Ca$_2$HfSnN$_4$ (P2/m) was studied in r²SCAN, where its Pugh's ratio B/G equals 1.43, its longitudinal sound velocity equals 6.84 km s⁻¹, its transverse wave speed c$_T$ equals 4.12 km s⁻¹, its Debye-averaged speed of sound equals 4.55 km s⁻¹, its Debye temperature equals 575 K and its glass limit of κ$_{lat}$ equals 1.5 W/(m K).
BaSrSn$_4$O$_6$ (Amm2) was studied in GGA-PBEsol, where its E$_{form}$ equals -1.90 eV atom⁻¹.
Within r²SCAN, Lu$_7$Ru$_2$S$_2$ (Imm2) (remark: the magnetic order is undecided) is found to have a total magnetic moment per atom of 0.07 μ_B/atom.
Rb$_2$KAgO (P4/mmm) was studied in r2SCAN+rVV10, where its energy above the hull (EAH) equals 112 meV per atom, its cohesive energy E$_c$ equals 2.32 eV atom⁻¹ and its volumetric mass density equals 3.45 g/cc.
Within r²SCAN, La$_3$PtAg$_2$In$_3$ (P-62m) is found to have an E$_{form}$ of -0.69 eV atom⁻¹.
Y2ScAlN4 (Pmmm) was studied in GGA-PBEsol, where its transverse wave speed c$_T$ in a polycrystalline solid equals 5.010 km s⁻¹ and its θ$_D$ from the mean sound velocity equals 713.8 K.
Ti$_6$Mo$_2$Zn (C2/m) was studied in r²SCAN, where its T$_{Curie}$ equals 299 K, its magnetic transition temperature from mean-field theory (MFT) equals 461 K, its Curie–Weiss θ equals 461 K and its magnon band width equals 358 meV.
Within r²SCAN, Y$_2$Co$_2$Al (Immm) is found to have an ε″ (interband, 0.5 eV) of 40, an ε″ (interband, 0.75 eV) of 29, an ε″ (interband, 1 eV) of 31, an ε″ (interband, 1.25 eV) of 31, an ε″ (interband, 1.5 eV) of 25 and an ε″ (interband, 2 eV) of 18.
Within r2SCAN+rVV10, K2CeI4Br2 (C2/m) is found to have a V$_{zz}$ at the K nucleus of -1.04 ×10²¹ V/m², an EFG asymmetry parameter η at the K site of 0.14, a K quadrupolar coupling constant C$_Q$ (absolute value) of 1.52 MHz, a maximum potassium nuclear quadrupole resonance (NQR) frequency of 0.762 MHz, a V$_{zz}$ at the Ce nucleus of -6.03 ×10²¹ V/m² and an EFG asymmetry parameter η at the Ce site of 0.39.
A vacancy on the Ba sublattice in BaMg$_3$TiN$_4$ (Cm) was studied in DD-RSH-CAM, where its transition level ε(-/2-) measured from the VBM equals 1.41 eV and its transition level ε(-/2-) measured down from the CBM equals 2.39 eV.
Within optB88-vdW, α-GeTe is found to have a calculated band gap of 0.73 eV. Measurements on it find an optical gap of 0.5 eV.
Fe$_{23}$O$_{32}$ (C2/m) was studied in r2SCAN+U, where its E$_{form}$ equals -1.66 eV atom⁻¹.
Within PET-MAD-S 1.6+D3(BJ) (machine-learned potential), Zn2As3Br (C2/c) is found to have a bulk modulus K of 49 GPa.
Within PET-MAD-S 1.6 (machine-learned potential), InAl$_5$P$_2$Sb$_4$ (Cm) is found to have a G$_H$ of 29.41 GPa, a VRH-averaged elastic modulus E of 75.21 GPa, a ν (Hill average) of 0.279, a Vickers hardness predicted by an empirical model of 4.441 GPa, a polycrystalline longitudinal elastic wave velocity v$_l$ of 4.847 km s⁻¹ and a transverse wave speed c$_T$ in a polycrystalline solid of 2.685 km s⁻¹.
Within HSE06, on the structure from r2SCAN+rVV10, of the electrons alone, at long wavelengths, Sc2Se3 (Pnma) is found to have a birefringence Δn calculated with HSE06 of 0.134 and a refractive index n (HSE06) of 2.998.
Cs2GaTiCl6 (Immm) was studied in r2SCAN+U+rVV10 shifted to the HSE06 gap, where its refractive index along the a axis at 589 nm equals 1.97, its refractive index n along [010] at λ = 589 nm equals 1.96 and its n$_c$(589 nm) equals 1.95.
Within LDA, Mg2Hg4Se5S (Cm) (+1.5% biaxial strain in the (100) plane, other dimensions held) (remark: doubtful: the gap is so narrow that the bands may be crossed or inverted) is found to have a calculated band gap of 0.02 eV.
Na$_2$Cu$_4$S$_3$ (C2/m) was studied in HSE06 + spin-orbit coupling, where its undoped conductivity σ divided by scattering time τ at 600 K equals 0.0023 ×10¹⁸ per Ω m s and its undoped conductivity σ divided by scattering time τ at 900 K equals 0.052 ×10¹⁸ per Ω m s.
Within r2SCAN+rVV10 shifted to the HSE06 gap, Be2(BO3)(OH)·H2O (Cc) is found to have a long-wavelength refractive index of 1.53, an ion-clamped dielectric constant of 2.35, a real part of the complex refractive index at 589 nm of 1.54, an optical birefringence (λ → ∞) of 0.088, an optical birefringence at 589 nm of 0.091 and an Abbe number of 92. When Be2(BO3)(OH)(H2O) (berborite) is measured, the refractive index is 1.58 (at 589 nm).
Within r²SCAN, marcasite-type RuP$_2$ (at 300 K) is found to have a phonon thermal conductivity in the a direction inside one 100 nm grain of 19 W/(m K), a lattice thermal conductivity κ$_L$ of an individual 100 nm crystallite along the b axis of 21 W/(m K) and a grain-interior phonon thermal conductivity parallel to c at 100 nm grain size of 23 W/(m K).
Within r2SCAN+U, Ce$_2$I$_3$Br$_2$ (C2/m) is found to have a total magnetic moment per atom of 0.43 μ_B/atom.
Within r²SCAN, K$_6$O(SO$_4$)$_2$ (Fm-3m) is found to have an average K Bader charge of 0.85 e, an average S Bader charge of 4.05 e and an average O Bader charge of -1.46 e.
Within r2SCAN+U, Ba2ScMoO6 (P42/mnm) is found to have an average Ba Bader charge of 1.58 e, an average Sc Bader charge of 2.09 e, an average Mo Bader charge of 2.64 e and an average O Bader charge of -1.31 e.
Within r²SCAN, Nb$_2$Co$_2$Au (P4/mbm) is found to have a Co quadrupolar coupling constant C$_Q$ (absolute value) of 47.4 MHz and a maximum cobalt nuclear quadrupole resonance (NQR) frequency of 10.2 MHz.
CsIrNbO$_6$ (Imma) was studied in r²SCAN, where its conduction-band effective mass along a equals 0.50 m₀, its electron effective mass along [001] equals 3.1 m₀ and its electron effective mass along the b axis equals 6.4 m₀.
Within r2SCAN with HSE06 band edges, S vacancy in HgBeS2 (Pna21) (site 4a at 0.11 0.16 0.6, in the growth that favours it most) (remark: further charges may be stable) is found to have a defect formation energy E^f for a mid-gap Fermi level of 1.44 eV.
NiPtF$_6$ (R-3) was studied in r2SCAN+U, where its energy above the hull (EAH) equals 0.0 meV per atom, its volumetric mass density equals 6.38 g/cc and its formation energy with SOC equals -1.875 eV atom⁻¹. When it is measured, the density is 6.35 g/cm³ (LiSbF6 type, powder).
Within r²SCAN, La$_3$Ir$_2$Ga$_9$ (Immm) is found to have a per-atom electron population of the occupied Ga(4s) states of 1.0, an occupied Ga 4s band center relative to the Fermi level of -6.82 eV, a per-atom electron population of the occupied Ga(4p) states of 2.0 and an occupied Ga 4p band center relative to the Fermi level of -3.33 eV.
Interstitial vanadium in sulvanite-type Cu$_3$VTe$_4$ (P-43m) was studied in r2SCAN+rVV10 with HSE06 band edges (remark: further charges may be stable), where its zero-phonon energy for hole capture at a centre of charge 0 equals 0.60 eV, its lattice relaxation energy for hole capture by the 0 charge state equals 0.08 eV, its emission maximum assuming radiative hole capture by a center of charge 0 equals 0.52 eV and its emission FWHM at 300 K for hole capture in charge state 0 equals 0.15 eV.
CoNiP (P4/nmm) was studied in r²SCAN, where its unscreened free-electron (Drude) plasma energy equals 2.83 eV, its lowest bare plasma energy over all polarisations equals 2.64 eV, its energy of the lowest plasmon mode equals 21.24 eV, its solar absorptance α$_s$ (opaque) equals 45 %, its visible transmittance T$_{vis}$ at a film thickness of 10 nm equals 24 % and its spectral width of the hyperbolic regime equals 0.00 eV.
LaY4Mg (P4/mmm) was studied in r²SCAN, where its volume per atom equals 32.4 Å^3/atom.
Within GGA-PBEsol, Fe$_6$Co$_3$SiGe$_2$ (C2/m) (remark: doubtful: it relaxed to a cell whose proportions differ from the given one's by over 8%) is found to have a total magnetic moment per atom of 1.25 μ_B/atom.